DFT results

When AgNiTe<sub>4</sub> [P2/m] is calculated with r2SCAN+rVV10, the average QTAIM atomic volume of Ag is 19.8 Å³, the average QTAIM atomic volume of Ni is 12.8 Å³ and the average QTAIM atomic volume of Te is 28.7 Å³.

We ran r2SCAN+rVV10 with HSE06 band edges on V<sub>O</sub> in NH<sub>4</sub>MgPO<sub>4</sub>·6H<sub>2</sub>O [Pmn2<sub>1</sub>] (site 2a at 0 0.45 0.28, in equilibrium with the phases into which the crystal would decompose) (remark: further charges may be stable) and found that its E<sub>form</sub> (E<sub>F</sub> at midgap) is 1.47 eV.

When RaFe2Se4 [I4/m] is calculated with r2SCAN+rVV10, the vibrational free energy F<sub>vib</sub> at T = 50 K is 26 meV atom⁻¹, the vibrational free energy F<sub>vib</sub> at T = 100 K is 19 meV atom⁻¹, the vibrational free energy F<sub>vib</sub> at T = 200 K is -7 meV atom⁻¹, the vibrational free energy F<sub>vib</sub> at T = 298 K is -43 meV atom⁻¹, the vibrational free energy F<sub>vib</sub> at T = 600 K is -199 meV atom⁻¹ and the vibrational free energy F<sub>vib</sub> at T = 1000 K is -465 meV atom⁻¹.

When Au<sub>2</sub>CdGeLi<sub>4</sub> [P-4m2] is calculated with DFT-r2SCAN, the atomic volume is 15.8 Å³/atom.

We ran DFT-r2SCAN on the Co<sub>3</sub>N<sub>4</sub>W (0 1 0) surface [Pmn2<sub>1</sub>] and found that its surface ionisation energy is 4.86 eV.

We ran DFT-r2SCAN on CuMg<sub>8</sub>Rh<sub>2</sub> [C2/m] and found that its average QTAIM atomic volume of Mg is 7.3 Å³, its average QTAIM atomic volume of Rh is 47.7 Å³ and its average QTAIM atomic volume of Cu is 41.2 Å³.

We ran r2SCAN+rVV10 on ZnMn3O7 [R-3] (remark: not the ground state) and found that its calculated width of the largest electronic gap close to E<sub>F</sub> is 1.988 eV and its calculated energy separation between the highest filled and lowest empty states is 1.988 eV.

We ran DFT-PBEsol on BiNa<sub>2</sub>O<sub>6</sub>Ta [R3] and found that its electron band mass is 0.49 m₀.

When InBNP [R3m] is calculated with DFT-r2SCAN, the atomic volume is 13.9 Å³/atom.

We ran DFT-r2SCAN on Sc5Ni2Bi [I4/mcm] (no spin) and found that its volumetric mass density is 5.60 g/cm^3, its cohesion energy is 4.44 eV per atom and its N(E<sub>F</sub>) is 1.154 per eV per atom.

When Au<sub>4</sub>Pd<sub>3</sub>Pt<sub>2</sub> [C2/m] is calculated with DFT-r2SCAN, the ε<sub>2</sub>^inter(0.5 eV) is 91, the ε<sub>2</sub>^inter(0.75 eV) is 66, the ε<sub>2</sub>^inter(1 eV) is 42, the ε<sub>2</sub>^inter(1.25 eV) is 30, the ε<sub>2</sub>^inter(1.5 eV) is 24 and the ε<sub>2</sub>^inter(2 eV) is 17.

We ran MACE-MPA-0 (machine-learned potential) on CrRu<sub>2</sub>Zn<sub>2</sub> [I4/mmm] and found that its elastic constant C<sub>44</sub> is 105.4 GPa, its polycrystalline Poisson's ratio ν (Hill average) is 0.308, its longitudinal wave speed c<sub>L</sub> in a polycrystal is 5.208 km/s, its polycrystalline transverse sound velocity is 2.745 km/s and its elastic-constant Debye temperature T<sub>D</sub> is 383.0 K.

When Rb4Np3PuSe8 [R-3m] is calculated with DFT-HSE06, the calculated band gap is 1.46 eV.

We ran DFT-r2SCAN on Li<sub>4</sub>O<sub>4</sub>Si [Cmcm] and found that its shortest Si–O bond length is 1.64 Å and its shortest Li–O bond length is 1.89 Å.

We ran r2SCAN with HSE06 band edges on Bi vacancy in LuBiO3 [Pnma] (remark: further charges may be stable; From another starting structure this defect rearranged the whole cell, so a lower form exists, its energies are upper limits, and its levels may be wrong) and found that its E(-2/-3) - E<sub>VBM</sub> is 0.85 eV and its E<sub>CBM</sub> - E(-2/-3) is 3.11 eV.

We ran r2SCAN+SOC on conduction-band electrons in BaI<sub>4</sub>O<sub>12</sub>Pd [P1] and found that its (S²σ/τ)_max at room temperature is 10 ×10¹⁰ W/(m K² s), its (S²σ/τ)_max at T = 600 K is 11 ×10¹⁰ W/(m K² s) and its (S²σ/τ)_max at T = 900 K is 9.5 ×10¹⁰ W/(m K² s).